Computed values

tantalum selenide Ta₂Se (space group P4/nmm, tetragonal), -2.4% strain along [110], no Poisson relaxation
functional: MN15-L
N(E) within ~0.2 eV of E_F: 0.615 states/eV per atom

TiPt intermetallic (space group Pnma, orthorhombic), (001) slab, 10.9 Å thick film
functional: TM
N(E) within ~0.2 eV of E_F: 0.860 states/eV per atom

vanadium tungsten boride VWB₄ (space group Immm, orthorhombic)
functional: DFT-PBEsol
N(E) within ~0.2 eV of E_F: 0.454 states/eV per atom
Voigt–Reuss–Hill shear modulus: 201.3 GPa
isotropic Young's modulus in the Voigt–Reuss–Hill (VRH) scheme: 499.9 GPa
ν (Hill average): 0.242
polycrystalline P-wave velocity: 7.938 km/s
polycrystalline transverse sound velocity: 4.632 km/s

Co₃Ni₃Pt₂ intermetallic (space group Pmmm, orthorhombic)
functional: DFT-HSE06
N(E) within ~0.2 eV of E_F: 0.331 states/eV per atom
spin polarization near the Fermi level: -42.69 %
maximum site-projected spin moment: 2.325 μ_B

MnAu₆Ag₂ intermetallic (space group C2/m, monoclinic), (100) plane strained biaxially by +2.4%, remaining dimensions unchanged
functional: DFT (LDA)
N(E) within ~0.2 eV of E_F: 0.323 states/eV per atom
spin polarization near the Fermi level: -6.29 %
maximum site-projected spin moment: 4.192 μ_B

CaCu4In (space group F-43m), +3% biaxial strain in the (110) plane, other dimensions held
functional: WC
N(E) within ~0.2 eV of E_F: 0.467 states/eV per atom

strontium tantalum nitride SrTaN₂ (space group R3̄m, rhombohedral), with the lattice vectors of CaTaN₂
functional: AM05
N(E) within ~0.2 eV of E_F: 0.322 states/eV per atom
average Fermi velocity: 6.047 10⁵ m/s

Ti₃Al₄ intermetallic (space group I4/mmm, tetragonal)
functional: DFT-r2SCAN
N(E) within ~0.2 eV of E_F: 0.699 states/eV per atom

lanthanum platinum aluminum oxide LaPtAlO₆ (space group P312, trigonal), (101̄0)-plane biaxial strain: -3%
functional: DFT-PBEsol
N(E) within ~0.2 eV of E_F: 0.845 states/eV per atom
energy relative to the unstrained structure: 15.19 meV per atom
average in-plane normal stress (+ tensile, − compressive): -6.170 GPa

BAl₃SbAs₃ (space group P3m1, trigonal)
functional: DFT-PBEsol
N(E) within ~0.2 eV of E_F: 0.120 states/eV per atom
Voigt–Reuss–Hill shear modulus: 34.67 GPa
isotropic Young's modulus in the Voigt–Reuss–Hill (VRH) scheme: 89.43 GPa
C11: 110.4 GPa
C12: 48.57 GPa
C13: 38.64 GPa

CoCu8 (space group I4/mmm)
functional: DFT (LDA)
N(E) within ~0.2 eV of E_F: 0.730 states/eV per atom
spin polarization near the Fermi level: -53.54 %
maximum site-projected spin moment: 0.959 μ_B

Ta2Mo2CN3 (space group Pmm2)
functional: DFT-PBEsol
N(E) within ~0.2 eV of E_F: 0.333 states/eV per atom
Voigt–Reuss–Hill shear modulus: 217.6 GPa
isotropic Young's modulus in the Voigt–Reuss–Hill (VRH) scheme: 543.2 GPa
ν (Hill average): 0.249
polycrystalline P-wave velocity: 7.294 km/s
polycrystalline transverse sound velocity: 4.219 km/s

WMoPt₂ intermetallic (space group Pmmm, orthorhombic)
functional: optPBE-vdW
N(E) within ~0.2 eV of E_F: 0.838 states/eV per atom
average Fermi velocity: 3.539 10⁵ m/s
Voigt–Reuss–Hill shear modulus: 139.1 GPa
isotropic Young's modulus in the Voigt–Reuss–Hill (VRH) scheme: 357.4 GPa
ν (Hill average): 0.285
polycrystalline P-wave velocity: 5.104 km/s

lanthanum bismuth oxide La₂BiO₂ (space group I4/mmm, tetragonal), shear strain of +1.12% between the [001] and [100] directions
functional: r2SCAN+D4
N(E) within ~0.2 eV of E_F: 0.152 states/eV per atom

cadmium zinc selenide CdZn₄Se₅ (space group I4/mmm, tetragonal)
functional: DFT-PBEsol
N(E) within ~0.2 eV of E_F: 0.331 states/eV per atom

WRh₂Al intermetallic (space group P4/mmm, tetragonal), (100)-plane biaxial strain: +1%
functional: DFT (LDA)
N(E) within ~0.2 eV of E_F: 0.320 states/eV per atom
average Fermi velocity: 5.881 10⁵ m/s
energy relative to the unstrained structure: 4.475 meV per atom
average in-plane normal stress (+ tensile, − compressive): 5.345 GPa

Hf₅Co intermetallic (space group P4/mmm, tetragonal)
functional: AM05
N(E) within ~0.2 eV of E_F: 1.031 states/eV per atom

magnesium gallium boride MgGaB₄ (space group Immm, orthorhombic)
functional: DFT-r2SCAN
N(E) within ~0.2 eV of E_F: 0.163 states/eV per atom

Zr₂Ti₃Ir intermetallic (space group R3̄m, rhombohedral)
functional: DFT-PBEsol
N(E) within ~0.2 eV of E_F: 1.080 states/eV per atom
Voigt–Reuss–Hill shear modulus: 57.53 GPa
isotropic Young's modulus in the Voigt–Reuss–Hill (VRH) scheme: 152.7 GPa
C11: 218.2 GPa
C12: 90.38 GPa
C13: 114.7 GPa

AuAg intermetallic (space group P2₁/m, monoclinic)
functional: DFT-r2SCAN
N(E) within ~0.2 eV of E_F: 0.245 states/eV per atom
average Fermi velocity: 12.42 10⁵ m/s
Voigt–Reuss–Hill shear modulus: 30.35 GPa
isotropic Young's modulus in the Voigt–Reuss–Hill (VRH) scheme: 84.27 GPa
ν (Hill average): 0.388
polycrystalline P-wave velocity: 3.382 km/s

HfNiP (space group P-6m2), +2.4% biaxial strain in the (0001) plane
functional: r2SCAN+SOC
N(E) within ~0.2 eV of E_F: 0.536 states/eV per atom
average Fermi velocity: 4.252 10⁵ m/s
energy relative to the unstrained structure: 20.11 meV per atom
average in-plane normal stress (+ tensile, − compressive): 9.055 GPa

Co3RuGeSi3 (space group R3)
functional: DFT-HSE06
N(E) within ~0.2 eV of E_F: 0.113 states/eV per atom
spin polarization near the Fermi level: 100 %
maximum site-projected spin moment: 1.209 μ_B

scandium titanium tin nitride Sc₃TiSn₂N₂ (space group P3m1, trigonal)
functional: vdW-DF3-opt2
N(E) within ~0.2 eV of E_F: 0.402 states/eV per atom

U₃Si₂Ge₂ (space group I4/mmm, tetragonal)
functional: HLE17
N(E) within ~0.2 eV of E_F: 1.765 states/eV per atom